Computed values

Q: What does r2SCANh give for Tl3NbS4 (I-43m)?
A: The magnetic moment is 0.00 μB per formula unit.